First-principles data

r2SCAN run on Ru4Zn3 (space group I4/mmm) finished: plasma frequency ω_p = 3.78 eV, Fermi-surface rms average of v_F = 3.51 ×10⁵ m/s, figure of merit ρ_0λ = 14.4 ×10⁻¹⁶ Ω m², ħω_p,min = 2.27 eV, maximum Drude plasma frequency = 4.35 eV, resistivity scaling figure of merit ρλ for the best axis = 11.0 ×10⁻¹⁶ Ω m²
r2SCAN run on CrRh6Ga (space group #123) finished: plasma frequency ω_p = 4.47 eV, Fermi-surface rms average of v_F = 3.53 ×10⁵ m/s, figure of merit ρ_0λ = 9.76 ×10⁻¹⁶ Ω m², ħω_p,min = 3.24 eV, maximum Drude plasma frequency = 4.97 eV, resistivity scaling figure of merit ρλ for the best axis = 7.91 ×10⁻¹⁶ Ω m²
r2SCAN run on Sr2Ni7P4 (space group #31) finished: plasma frequency ω_p = 1.90 eV, Fermi-surface rms average of v_F = 1.85 ×10⁵ m/s, figure of merit ρ_0λ = 27.5 ×10⁻¹⁶ Ω m², ħω_p,min = 1.35 eV, maximum Drude plasma frequency = 2.58 eV, resistivity scaling figure of merit ρλ for the best axis = 16.6 ×10⁻¹⁶ Ω m²
r2SCAN run on MnFe2Sn3 (space group #65) finished: plasma frequency ω_p = 4.34 eV, Fermi-surface rms average of v_F = 4.64 ×10⁵ m/s, figure of merit ρ_0λ = 14.2 ×10⁻¹⁶ Ω m², ħω_p,min = 4.01 eV, maximum Drude plasma frequency = 4.79 eV, resistivity scaling figure of merit ρλ for the best axis = 13.5 ×10⁻¹⁶ Ω m²
r2SCAN run on Y2MnNi3P4 (space group #115) finished: plasma frequency ω_p = 2.38 eV, Fermi-surface rms average of v_F = 3.15 ×10⁵ m/s, figure of merit ρ_0λ = 30.7 ×10⁻¹⁶ Ω m², ħω_p,min = 1.60 eV, maximum Drude plasma frequency = 2.69 eV, resistivity scaling figure of merit ρλ for the best axis = 25.9 ×10⁻¹⁶ Ω m²
r2SCAN run on PdPt3As (space group #63) finished: plasma frequency ω_p = 5.29 eV, Fermi-surface rms average of v_F = 6.06 ×10⁵ m/s, figure of merit ρ_0λ = 11.4 ×10⁻¹⁶ Ω m², ħω_p,min = 4.95 eV, maximum Drude plasma frequency = 5.89 eV, resistivity scaling figure of merit ρλ for the best axis = 9.96 ×10⁻¹⁶ Ω m²
r2SCAN run on Sc13In2 (space group #2) finished: plasma frequency ω_p = 1.22 eV, Fermi-surface rms average of v_F = 1.25 ×10⁵ m/s, figure of merit ρ_0λ = 44.5 ×10⁻¹⁶ Ω m², ħω_p,min = 1.13 eV, maximum Drude plasma frequency = 1.31 eV, resistivity scaling figure of merit ρλ for the best axis = 38.5 ×10⁻¹⁶ Ω m²
r2SCAN run on La2Pd2Pt6Sb (space group #38) finished: plasma frequency ω_p = 3.36 eV, Fermi-surface rms average of v_F = 4.41 ×10⁵ m/s, figure of merit ρ_0λ = 20.3 ×10⁻¹⁶ Ω m², ħω_p,min = 2.34 eV, maximum Drude plasma frequency = 4.08 eV, resistivity scaling figure of merit ρλ for the best axis = 14.2 ×10⁻¹⁶ Ω m²
r2SCAN run on YTi2Pd8 (space group C2/m) finished: plasma frequency ω_p = 2.66 eV, Fermi-surface rms average of v_F = 2.84 ×10⁵ m/s, figure of merit ρ_0λ = 21.5 ×10⁻¹⁶ Ω m², ħω_p,min = 2.25 eV, maximum Drude plasma frequency = 2.89 eV, resistivity scaling figure of merit ρλ for the best axis = 18.4 ×10⁻¹⁶ Ω m²
r2SCAN run on LaYPt2Ga2 (space group #164) finished: plasma frequency ω_p = 4.19 eV, Fermi-surface rms average of v_F = 4.66 ×10⁵ m/s, figure of merit ρ_0λ = 13.8 ×10⁻¹⁶ Ω m², ħω_p,min = 4.04 eV, maximum Drude plasma frequency = 4.26 eV, resistivity scaling figure of merit ρλ for the best axis = 12.9 ×10⁻¹⁶ Ω m²
r2SCAN run on ordered Zr1.5Ti0.5Pd (space group #65) finished: plasma frequency ω_p = 3.01 eV, Fermi-surface rms average of v_F = 2.96 ×10⁵ m/s, figure of merit ρ_0λ = 17.4 ×10⁻¹⁶ Ω m², ħω_p,min = 2.84 eV, maximum Drude plasma frequency = 3.19 eV, resistivity scaling figure of merit ρλ for the best axis = 15.8 ×10⁻¹⁶ Ω m²
r2SCAN run on Sc4COS2 (space group #10) finished: plasma frequency ω_p = 3.74 eV, Fermi-surface rms average of v_F = 4.73 ×10⁵ m/s, figure of merit ρ_0λ = 17.5 ×10⁻¹⁶ Ω m², ħω_p,min = 3.30 eV, maximum Drude plasma frequency = 4.07 eV, resistivity scaling figure of merit ρλ for the best axis = 15.2 ×10⁻¹⁶ Ω m²
r2SCAN run on Pt2B (space group #225) finished: plasma frequency ω_p = 8.13 eV, Fermi-surface rms average of v_F = 11.6 ×10⁵ m/s, figure of merit ρ_0λ = 8.79 ×10⁻¹⁶ Ω m²
r2SCAN run on LaRhPtGa2 (space group #129) finished: plasma frequency ω_p = 4.58 eV, Fermi-surface rms average of v_F = 4.57 ×10⁵ m/s, figure of merit ρ_0λ = 11.5 ×10⁻¹⁶ Ω m², ħω_p,min = 2.97 eV, maximum Drude plasma frequency = 5.20 eV, resistivity scaling figure of merit ρλ for the best axis = 8.70 ×10⁻¹⁶ Ω m²
r2SCAN run on Y2MnRh3 (space group R-3m) finished: plasma frequency ω_p = 2.69 eV, Fermi-surface rms average of v_F = 3.10 ×10⁵ m/s, figure of merit ρ_0λ = 23.3 ×10⁻¹⁶ Ω m², ħω_p,min = 2.61 eV, maximum Drude plasma frequency = 2.72 eV, resistivity scaling figure of merit ρλ for the best axis = 23.0 ×10⁻¹⁶ Ω m²
r2SCAN run on Sr2PtZn3Al4 (space group #115) finished: plasma frequency ω_p = 5.29 eV, Fermi-surface rms average of v_F = 7.22 ×10⁵ m/s, figure of merit ρ_0λ = 13.1 ×10⁻¹⁶ Ω m², ħω_p,min = 4.11 eV, maximum Drude plasma frequency = 5.80 eV, resistivity scaling figure of merit ρλ for the best axis = 10.8 ×10⁻¹⁶ Ω m²
r2SCAN run on Nb3V5Ir4B8 (space group #6) finished: plasma frequency ω_p = 3.30 eV, Fermi-surface rms average of v_F = 3.02 ×10⁵ m/s, figure of merit ρ_0λ = 14.8 ×10⁻¹⁶ Ω m², ħω_p,min = 2.30 eV, maximum Drude plasma frequency = 3.94 eV, resistivity scaling figure of merit ρλ for the best axis = 10.5 ×10⁻¹⁶ Ω m²
r²SCAN+rVV10 run on InZrSe2 (space group C2/m) finished: plasma frequency ω_p = 3.92 eV, Fermi-surface rms average of v_F = 5.61 ×10⁵ m/s, figure of merit ρ_0λ = 18.6 ×10⁻¹⁶ Ω m², ħω_p,min = 1.86 eV, maximum Drude plasma frequency = 4.88 eV, resistivity scaling figure of merit ρλ for the best axis = 12.5 ×10⁻¹⁶ Ω m²
r2SCAN run on Ba2Zn3Al (space group #69) finished: plasma frequency ω_p = 3.45 eV, Fermi-surface rms average of v_F = 4.16 ×10⁵ m/s, figure of merit ρ_0λ = 20.9 ×10⁻¹⁶ Ω m², ħω_p,min = 2.41 eV, maximum Drude plasma frequency = 3.97 eV, resistivity scaling figure of merit ρλ for the best axis = 16.9 ×10⁻¹⁶ Ω m²
r2SCAN run on PdCuAuZn (space group F-43m) finished: plasma frequency ω_p = 8.17 eV, Fermi-surface rms average of v_F = 10.7 ×10⁵ m/s, figure of merit ρ_0λ = 7.93 ×10⁻¹⁶ Ω m²
r2SCAN run on AgZn6Ga (space group #148) finished: plasma frequency ω_p = 6.84 eV, Fermi-surface rms average of v_F = 10.7 ×10⁵ m/s, figure of merit ρ_0λ = 12.0 ×10⁻¹⁶ Ω m², ħω_p,min = 6.70 eV, maximum Drude plasma frequency = 7.10 eV, resistivity scaling figure of merit ρλ for the best axis = 11.1 ×10⁻¹⁶ Ω m²
r2SCAN run on LaZnTl (space group P63/mmc) finished: plasma frequency ω_p = 2.67 eV, Fermi-surface rms average of v_F = 4.96 ×10⁵ m/s, figure of merit ρ_0λ = 37.0 ×10⁻¹⁶ Ω m², ħω_p,min = 2.12 eV, maximum Drude plasma frequency = 2.91 eV, resistivity scaling figure of merit ρλ for the best axis = 33.4 ×10⁻¹⁶ Ω m²
r2SCAN run on Zr2ZnGa (space group #11) finished: plasma frequency ω_p = 3.83 eV, Fermi-surface rms average of v_F = 3.71 ×10⁵ m/s, figure of merit ρ_0λ = 13.5 ×10⁻¹⁶ Ω m², ħω_p,min = 3.04 eV, maximum Drude plasma frequency = 4.43 eV, resistivity scaling figure of merit ρλ for the best axis = 10.6 ×10⁻¹⁶ Ω m²
r2SCAN run on Ta2RuB2 (space group P4/mbm) finished: plasma frequency ω_p = 4.19 eV, Fermi-surface rms average of v_F = 4.78 ×10⁵ m/s, figure of merit ρ_0λ = 14.2 ×10⁻¹⁶ Ω m², ħω_p,min = 3.90 eV, maximum Drude plasma frequency = 4.72 eV, resistivity scaling figure of merit ρλ for the best axis = 10.5 ×10⁻¹⁶ Ω m²
r2SCAN run on LaCoNiGe2 (space group #119) finished: plasma frequency ω_p = 4.44 eV, Fermi-surface rms average of v_F = 5.46 ×10⁵ m/s, figure of merit ρ_0λ = 14.5 ×10⁻¹⁶ Ω m², ħω_p,min = 4.06 eV, maximum Drude plasma frequency = 5.12 eV, resistivity scaling figure of merit ρλ for the best axis = 11.2 ×10⁻¹⁶ Ω m²
r2SCAN run on MgCo6SbAs3 (space group #187) finished: plasma frequency ω_p = 1.45 eV, Fermi-surface rms average of v_F = 1.86 ×10⁵ m/s, figure of merit ρ_0λ = 49.0 ×10⁻¹⁶ Ω m², ħω_p,min = 0.86 eV, maximum Drude plasma frequency = 2.20 eV, resistivity scaling figure of merit ρλ for the best axis = 23.8 ×10⁻¹⁶ Ω m²
r²SCAN+rVV10 run on AgSn5Te6 (space group #12) finished: plasma frequency ω_p = 2.95 eV, Fermi-surface rms average of v_F = 4.90 ×10⁵ m/s, figure of merit ρ_0λ = 30.1 ×10⁻¹⁶ Ω m², ħω_p,min = 2.79 eV, maximum Drude plasma frequency = 3.20 eV, resistivity scaling figure of merit ρλ for the best axis = 25.5 ×10⁻¹⁶ Ω m²
r2SCAN run on ZnIn3 (space group #166) finished: plasma frequency ω_p = 9.52 eV, Fermi-surface rms average of v_F = 15.1 ×10⁵ m/s, figure of merit ρ_0λ = 8.50 ×10⁻¹⁶ Ω m², ħω_p,min = 8.46 eV, maximum Drude plasma frequency = 10.00 eV, resistivity scaling figure of merit ρλ for the best axis = 7.71 ×10⁻¹⁶ Ω m²
r2SCAN run on Y6Pd13Al4 (space group Im-3m) finished: plasma frequency ω_p = 2.91 eV, Fermi-surface rms average of v_F = 4.18 ×10⁵ m/s, figure of merit ρ_0λ = 26.2 ×10⁻¹⁶ Ω m²
r2SCAN run on Ba2Mg4In3Al (space group #115) finished: plasma frequency ω_p = 4.39 eV, Fermi-surface rms average of v_F = 6.22 ×10⁵ m/s, figure of merit ρ_0λ = 16.5 ×10⁻¹⁶ Ω m², ħω_p,min = 3.78 eV, maximum Drude plasma frequency = 4.66 eV, resistivity scaling figure of merit ρλ for the best axis = 14.7 ×10⁻¹⁶ Ω m²
r2SCAN run on Ti4Nb2In (space group #12) finished: plasma frequency ω_p = 2.90 eV, Fermi-surface rms average of v_F = 2.54 ×10⁵ m/s, figure of merit ρ_0λ = 16.1 ×10⁻¹⁶ Ω m², ħω_p,min = 1.99 eV, maximum Drude plasma frequency = 3.50 eV, resistivity scaling figure of merit ρλ for the best axis = 11.5 ×10⁻¹⁶ Ω m²
r2SCAN run on MnAgZn4 (space group #123) finished: plasma frequency ω_p = 6.44 eV, Fermi-surface rms average of v_F = 8.40 ×10⁵ m/s, figure of merit ρ_0λ = 11.4 ×10⁻¹⁶ Ω m², ħω_p,min = 6.12 eV, maximum Drude plasma frequency = 6.59 eV, resistivity scaling figure of merit ρλ for the best axis = 10.7 ×10⁻¹⁶ Ω m²